DFT results

[HSE06 + spin-orbit coupling] E-phase NiSiTi: Seebeck coefficient S_a of the undoped material at room temperature = 13 μV/K, Seebeck coefficient S_a of the undoped material at 600 K = 19 μV/K, Seebeck coefficient S_a of the undoped material at 900 K = 5 μV/K, S_b (undoped, 300 K) = -18 μV/K, S_b (undoped, 600 K) = -21 μV/K, S_b (undoped, 900 K) = -14 μV/K
[r²SCAN+SOC] IrB [P-6m2]: volume per atom = 10.8 Å^3/atom
[r²SCAN+rVV10] CsThSe2F [P21/m]: valence-band separation E_v1 − E_v2 = 0.04 eV
[r²SCAN] Ba2Mg3Zn4 [Cmce]: NN Mg–Zn separation = 2.76 angstrom, NN Ba–Zn separation = 3.27 angstrom
[r²SCAN] AuBiOTe [Cmme], at 3 GPa: calculated direct band gap = 0.327 eV
[HSE06] c-AsB, arsenic-arsenic pair (As_{B}–As_{B}) (remark: shallow levels aren't counted): highest stable charge state = 3 e, minimum stable charge = 0 e
[r²SCAN] As4Fe2HfPd2Zr2 [Pm]: normalized volume derivative of the magnetic moment, (V/M)(dM/dV) = 1.20, B = 122 GPa
[r²SCAN+D3(BJ)] As2OSe2 [C2/m]: volume per atom = 21.7 Å^3/atom
[HSE06] W3MoO12 [I4mm], +1.2% uniaxial strain along [100]: volume per atom = 14.0 Å^3/atom
[the study of a defect (r²SCAN, against HSE06's band edges)] BeGeP2 [I-42d], hydrogen interstitial defect: defect formation enthalpy at mid-gap E_F under the growth conditions most favourable to the defect = 1.91 eV
[r²SCAN + spin-orbit coupling] wolframite-type MgMoO4, conduction electrons: 300 K Seebeck coefficient when doped to 1e+18 carriers per cubic centimeter = -594 μV/K, 300 K Seebeck coefficient when doped to 1e+19 carriers per cubic centimeter = -396 μV/K, 300 K Seebeck coefficient when doped to 1e+20 carriers per cubic centimeter = -210 μV/K, 300 K Seebeck coefficient when doped to 1e+21 carriers per cubic centimeter = -81 μV/K
[r²SCAN] FO4PZr [C2/c]: mean Bader basin volume V_Bader of Zr = 10.1 Å^3, mean Bader basin volume V_Bader of P = 2.7 Å^3, mean Bader basin volume V_Bader of O = 17.2 Å^3, mean Bader basin volume V_Bader of F = 15.6 Å^3
[r²SCAN + spin-orbit coupling] Sr2GeF8 [C2/m]: VB spin splitting = 0.00 meV, linear spin-splitting coefficient for holes = 0.00 eV Å, conduction-band spin splitting Δ_c = 0.00 meV, conduction-band spin-splitting coefficient α = 0.00 eV Å
[r²SCAN] As2BaRh5 [Immm]: mean Bader basin volume V_Bader of Ba = 22.7 Å^3, mean Bader basin volume V_Bader of Rh = 17.4 Å^3, mean Bader basin volume V_Bader of As = 14.8 Å^3
[r²SCAN+U] Co3O8Sr2 [P-1]: net magnetization = 0.08 Bohr magnetons per atom
[r²SCAN] MoO7TeZn2 [P21]: frequency of the strongest IR mode = 674 1/cm, I_IR of the strongest band = 1297 km/mol, total infrared absorption intensity = 7471 km/mol, largest ω_LO among the polar modes = 942 1/cm